KLiUSe₃ in Cmcm
functional: r2SCAN+rVV10
plasma frequency: 1.44 eV
rms Fermi velocity: 2.41 ×10⁵ m/s
resistivity times mean free path: 64.5 ×10⁻¹⁶ Ω m²
lowest plasma frequency: 0.20 eV
highest plasma frequency: 1.92 eV
resistivity times mean free path along best axis: 40.5 ×10⁻¹⁶ Ω m²

Sc₂NiPtGa₄ in Amm2
functional: r2SCAN
plasma frequency: 4.04 eV
rms Fermi velocity: 5.33 ×10⁵ m/s
resistivity times mean free path: 16.9 ×10⁻¹⁶ Ω m²
lowest plasma frequency: 3.16 eV
highest plasma frequency: 4.92 eV
resistivity times mean free path along best axis: 11.6 ×10⁻¹⁶ Ω m²

Y2Pd5Ag in I4/mmm
functional: r2SCAN
plasma frequency: 4.24 eV
rms Fermi velocity: 8.15 ×10⁵ m/s
resistivity times mean free path: 23.1 ×10⁻¹⁶ Ω m²
lowest plasma frequency: 4.16 eV
highest plasma frequency: 4.29 eV
resistivity times mean free path along best axis: 22.6 ×10⁻¹⁶ Ω m²

YbMg2Sb2 in P-3m1
functional: r2SCAN+rVV10
plasma frequency: 0.64 eV
rms Fermi velocity: 1.97 ×10⁵ m/s
resistivity times mean free path: 352 ×10⁻¹⁶ Ω m²
lowest plasma frequency: 0.34 eV
highest plasma frequency: 0.74 eV
resistivity times mean free path along best axis: 278 ×10⁻¹⁶ Ω m²

NiCd in Fd-3m
functional: r2SCAN
plasma frequency: 4.60 eV
rms Fermi velocity: 4.54 ×10⁵ m/s
resistivity times mean free path: 13.5 ×10⁻¹⁶ Ω m²
spin polarisation of current: 72 %

Co₂CrAl in Fm3̄m
functional: r2SCAN
plasma frequency: 2.87 eV
rms Fermi velocity: 2.63 ×10⁵ m/s
resistivity times mean free path: 16.8 ×10⁻¹⁶ Ω m²
spin polarisation of current: 100 %

Sc₄AuGeC in Cmcm
functional: r2SCAN
plasma frequency: 2.20 eV
rms Fermi velocity: 2.85 ×10⁵ m/s
resistivity times mean free path: 31.4 ×10⁻¹⁶ Ω m²
lowest plasma frequency: 1.39 eV
highest plasma frequency: 2.70 eV
resistivity times mean free path along best axis: 20.6 ×10⁻¹⁶ Ω m²

Sr₂ZrIrO₆ in I4/m
functional: r2SCAN
plasma frequency: 1.97 eV
rms Fermi velocity: 2.41 ×10⁵ m/s
resistivity times mean free path: 32.3 ×10⁻¹⁶ Ω m²
lowest plasma frequency: 1.90 eV
highest plasma frequency: 2.00 eV
resistivity times mean free path along best axis: 31.4 ×10⁻¹⁶ Ω m²

Am₃Bi in P6₃/mmc
functional: r2SCAN+rVV10
plasma frequency: 2.65 eV
rms Fermi velocity: 2.98 ×10⁵ m/s
resistivity times mean free path: 23.8 ×10⁻¹⁶ Ω m²
lowest plasma frequency: 2.50 eV
highest plasma frequency: 2.92 eV
resistivity times mean free path along best axis: 19.7 ×10⁻¹⁶ Ω m²

Ca₂Ag₆Sn in C2/m
functional: r2SCAN
plasma frequency: 3.92 eV
rms Fermi velocity: 6.44 ×10⁵ m/s
resistivity times mean free path: 23.2 ×10⁻¹⁶ Ω m²
lowest plasma frequency: 3.29 eV
highest plasma frequency: 4.90 eV
resistivity times mean free path along best axis: 17.2 ×10⁻¹⁶ Ω m²

Ba₂ZnSi in Amm2
functional: r2SCAN
plasma frequency: 0.88 eV
rms Fermi velocity: 2.12 ×10⁵ m/s
resistivity times mean free path: 151 ×10⁻¹⁶ Ω m²
lowest plasma frequency: 0.58 eV
highest plasma frequency: 1.10 eV
resistivity times mean free path along best axis: 101 ×10⁻¹⁶ Ω m²

Zr₃GaP in Cmcm
functional: r2SCAN
plasma frequency: 2.89 eV
rms Fermi velocity: 3.57 ×10⁵ m/s
resistivity times mean free path: 22.0 ×10⁻¹⁶ Ω m²
lowest plasma frequency: 1.97 eV
highest plasma frequency: 3.27 eV
resistivity times mean free path along best axis: 16.2 ×10⁻¹⁶ Ω m²